Formula & Space group & Theory & Remark & ⟨v$_F$⟩ [10⁵ m/s] \\
\hline
RhPt & P4/mmm & HISS & doubtful & 4.855 \\